Simulation summary

Formula; Space group; System; Functional; Remark; Resistivity at 300 K [μΩ cm]; observed
tetragonal Nb3Ru4Cu; I4/mmm, No. 139; -; r2SCAN; -; 30; -
tetragonal Y2SiTe; I41/amd, No. 141; -; PBEsol; doubtful; 35; -
tetragonal Mo4Al3; I4/mmm, No. 139; -; PBEsol; -; 58; -
LaRuSi; P4/nmm; -; r2SCAN; -; 54; -
tetragonal Mg2Sc2Au3Zn; P-4m2, No. 115; -; r2SCAN; -; 18; -
orthorhombic Ta3Ru; Immm, No. 71; -; r2SCAN; -; 11; -
NaCl-type yttrium monoantimonide; -; -; PBEsol + SOC; -; 20; -
orthorhombic TaTi3Mo4; Pmmm, No. 47; -; r2SCAN; doubtful; 40; -
monoclinic SrNiPdBi2; P21/m, No. 11; -; r2SCAN; -; 34; -
SrPdIn4; Cmcm; -; r2SCAN; -; 20; -
θ-copper dialuminide; -; -; r2SCAN; -; 6; resistivity 8 μΩ cm (body-centered tetragonal)
tetragonal LaCuGa3; I4mm, No. 107; -; r2SCAN; -; 20; -
tetragonal BaAuGe3; I4mm, No. 107; -; PBEsol + SOC; -; 19; -
trigonal Hf2ZrNbN4; P3m1, No. 156; -; r2SCAN; -; 57; -
TaMoPd2; Cmmm; -; PBEsol; -; 15; -
Dy2NiCu3Si4; P-4m2; -; r2SCAN; -; 11; -
tetragonal YCu9Ga2; I41/amd, No. 141; -; r2SCAN; -; 29; -
tetragonal Ti2SiSn; I-4m2, No. 119; lattice fixed to that of Ti2AlSn; r2SCAN; -; 56; -